DFT results

| Compound | Symmetry | Functional | Magnetic moment per formula unit [μB] |
|---|---|---|---|
| TiVO<sub>4</sub> | #65 | RPBE | 1.00 |
| Be<sub>2</sub>B<sub>3</sub> | #82 | DFT-PBE | 0.00 |
| orthorhombic barium nickel trioxide (BaNiO3) | Pnma | DFT-r2SCAN | 0.00 |
| PbAs<sub>2</sub>O<sub>6</sub> | #162 | r2SCAN+rVV10 | 0.00 |
| Heusler LuPd<sub>2</sub>Sn | - | DFT-r2SCAN | 0.00 |
| Pd3Co | P63/mmc | DFT-PBEsol | 3.17 |
| Mo<sub>7</sub>C<sub>2</sub> | #31 | DFT-r2SCAN | 0.00 |
| Cu<sub>5</sub>Si (pentacopper silicide) | #189 | DFT-r2SCAN | 0.00 |